Simulation summary

## Sr2Mg3Cd [R-3m]
DFT (r2SCAN) results
interband ε2 (0.5 eV): 62
interband ε2 (0.75 eV): 51
interband ε2 (1 eV): 36
interband ε2 (1.25 eV): 20
interband ε2 (1.5 eV): 15
interband ε2 (2 eV): 5.7

## AgAu4Zn2Si [R-3m]
DFT (r2SCAN) results
formation energy: 0.0 eV/atom

## 4H-SiC [P63mc], B on C's site next to P on Si's site
hybrid DFT (HSE06) results
binding energy (positive if they attract) (Fermi level at the valence band's top): 0.63 eV
binding energy (positive if they attract) (Fermi level at mid-gap): 1.21 eV
binding energy (positive if they attract) (Fermi level at the conduction band's bottom): 1.21 eV
binding energy (positive if they attract) (between neutral defects): 3.76 eV

## Mg2AlCr3S8 [R-3m], for T = 300 K
DFT (r2SCAN) results
lattice thermal conductivity: 18 W/(m K)
isotopically pure lattice thermal conductivity: 18 W/(m K)
lattice thermal conductivity in 100 nm grains: 8.2 W/(m K)
lattice thermal diffusivity: 9.5 mm²/s
isochoric heat capacity: 1.91 MJ/(m³ K)
heat capacity weighted anharmonic linewidth percent of frequency: 0.57

## KLi2CeI6 [R3]
r2SCAN+U results
field gradient Vzz (K): 0.50 ×10²¹ V/m²
field gradient's asymmetry (K): 0.00
quadrupole coupling size (K): 0.732 MHz
highest NQR line (K): 0.366 MHz

## Na2OsBr6 [P21/c]
r2SCAN+rVV10 results
electrons per atom (filled shells, Os 5d): 6.3
band centre from the valence band top (filled shells, Os 5d): -3.18 eV
electrons per atom (filled shells, Br 4p): 5.4
band centre from the valence band top (filled shells, Br 4p): -2.75 eV

## GeO2 [P21/c]
DFT (r2SCAN) results
lowest optical phonon at the zone centre (negative if imaginary): 32.68 cm⁻¹

## Rb2TlCl3 [Immm]
r2SCAN+rVV10 results
elastic constant (C11): 31.6 GPa
elastic constant (C12): 5.8 GPa
elastic constant (C13): 24.5 GPa
elastic constant (C22): 50.2 GPa
elastic constant (C23): 5.7 GPa
elastic constant (C33): 31.6 GPa

## TaFeNi [Imma]
DFT (r2SCAN) results
sizes of spin moments (with spin-orbit coupling, Fe): 2.41 μB

## 4H-SiC with an amorphous Ti0.7Mg0.3O1.7 overlayer
dielectric-dependent PBE0 results
remark: a learned potential made the glass
calculated insulator gap: 4.989 eV

## Bi2O2(SO3) [P1]
DFT (r2SCAN) results
remark: signs depend on the cell's orientation
electrons' part of the Pockels coefficient (r22): 1.03 pm/V
electrons' part of the Pockels coefficient (r31): -0.16 pm/V
electrons' part of the Pockels coefficient (r21): -0.35 pm/V
electrons' part of the Pockels coefficient (r11): -1.28 pm/V
electrons' part of the Pockels coefficient (r51): 0.39 pm/V
electrons' part of the Pockels coefficient (r61): 0.04 pm/V

## γ-magnesium orthosilicate
TASK results
calculated widest gap near the Fermi level: 7.540 eV
calculated gap between filled and empty levels: 7.540 eV
experiment: Mg2SiO4 (forsterite, Pnma): band gap 8.8 eV (298 K, approximate value)

## cubic GaAs(111)B/orthorhombic PbBr2(001)
r2SCAN+rVV10 results
work of separation: 0.26 J/m²
shortest distance across: 2.36 Å
interface dipole: 0.08 eV

## Hf3Ti3CoAs2 [P-62m]
DFT (r2SCAN) results
electrons per atom (filled shells, As 4s): 1.5
band centre from the Fermi level (filled shells, As 4s): -12.13 eV
electrons per atom (filled shells, As 4p): 3.8
band centre from the Fermi level (filled shells, As 4p): -4.25 eV

## Pt2GaGe [P2_1/m]
DFT (r2SCAN) results
electrons per atom (filled shells, Pt 5d): 8.9
band centre from the Fermi level (filled shells, Pt 5d): -3.98 eV
electrons per atom (filled shells, Ga 4s): 1.2
band centre from the Fermi level (filled shells, Ga 4s): -7.07 eV
electrons per atom (filled shells, Ga 4p): 2.1
band centre from the Fermi level (filled shells, Ga 4p): -4.11 eV

## CdZnSi2As4 [I-4], for T = 600 K
DFT (r2SCAN) results
median free path (heat carriers): 110 nm
median speed (heat carriers): 2.5 km/s
median lifetime (heat carriers): 37 ps

## Na4NiF6 [R-3c]
r2SCAN+U results
energy above hull: 36 meV/atom
density: 3.32 g/cm³

## MgCN2 (magnesium cyanamide) [I-42d]
r2SCAN+rVV10 results
bulk modulus: 60 GPa

## gallium substituted for germanium or silicon at the interface of Ge grown on Si(111), 1.95·10¹⁴ at./cm²
DFT (r2SCAN) results
segregation energy (from the interior of Si): -0.49 eV
segregation energy (from the interior of Ge): 0.08 eV
partition energy (inside Ge less inside Si): -0.56 eV

## K4CuSi2O7 [P-1]
hybrid DFT (HSE06) results
calculated band gap: 3.8 eV

## La6Cu2Sn7 [C2/m]
DFT (r2SCAN) results
bulk modulus: 62 GPa

## LaNi2As2 [P4/nmm]
DFT (r2SCAN) results
volume: 17 Å³/atom

## Zr2Rh5Si [Pbam]
DFT (r2SCAN) results
field gradient Vzz (Zr): 1.70 ×10²¹ V/m²
field gradient's asymmetry (Zr): 0.58
quadrupole coupling size (Zr): 7.24 MHz
highest NQR line (Zr): 2.05 MHz
field gradient Vzz (Si): 2.64 ×10²¹ V/m²
field gradient's asymmetry (Si): 0.71

## pyrochlore gadolinium hafnate
DFT (r2SCAN) results
distance to the next valence band of its spin: 0.00 eV

## tavorite-type basic iron sulfate
r2SCAN+U results
hole mass (at 4° from c): 1.5 m_e
hole mass (at 4° from the normal to the bc plane): 3.3 m_e
hole mass (along b): 9.3 m_e

## ScHfSb [P4/nmm], neutral Ar interstitial, 24-atom cell
DFT (r2SCAN) results
density of states within about 0.4 eV of the Fermi level: 0.654 states/eV per atom

## Na3As (sodium arsenide) [P6_3/mmc], p-type carriers
HSE06 with spin–orbit coupling results
highest power factor over relaxation time (300 K): 11 ×10¹⁰ W/(m K² s)
highest power factor over relaxation time (600 K): 31 ×10¹⁰ W/(m K² s)
highest power factor over relaxation time (900 K): 51 ×10¹⁰ W/(m K² s)

## Ti2ZnGa3 [Cmmm], -1.5% axial strain in the [100] direction
DFT (r2SCAN) results
volume: 15 Å³/atom

## C13H14BrNO [P2_1]
hybrid DFT (HSE06) results
calculated band gap: 4.3 eV

## Cr4RhIr3 [Pmma]
DFT (r2SCAN) results
states at the Fermi level per eV per atom of its element (Cr 3d): 0.75
states at the Fermi level per eV per atom of its element (Rh 4d): 0.49
states at the Fermi level per eV per atom of its element (Ir 5d): 0.48

## CdZnSn2O6 [R3]
MACE-MPA-0 (machine-learned potential) results
lowest optical phonon at the zone centre (negative if imaginary): 101.1 cm⁻¹

## CdZn2Te3 [Cmc2_1], light: lamp, lifetime: 1, gap: HSE06, bands: semilocal
HSE06, with r2SCAN's spin-orbit correction results
calculated band gap in the cell: 1.67 eV